Cl5ORb2Re [I4mm] | r²SCAN+rVV10 | volume of the conventional unit cell: 463.9 Å³ | number of formula units Z: 2 | volume per atom: 25.77 Å³